Calculated properties

crystal; symmetry; theory; result
B20 RuSi; -; PET-OMat-S (machine-learned potential); "unit cell volume 106.0 Å³; number of atoms in the cell 8"
Al4Se3S2; C2/m; MACE-MPA-0 (machine-learned potential); unit cell volume (Z = 2) 357.8 Å³
Co2AgCu; No. 8; SevenNet-l3i5 (machine-learned potential); unit cell volume (32 atoms) 418.8 Å³
DyVO4; No. 141; r²SCAN+rVV10; "unit cell volume 315.1 Å³; number of formula units Z 4"